Formula  Symmetry  System  Functional  Strain normal to the (11-20) plane [%]
Ga4Al4Sb5As3  P3m1  under biaxial strain of -2.25% in the (11-20) plane  r2SCAN meta-GGA  1.526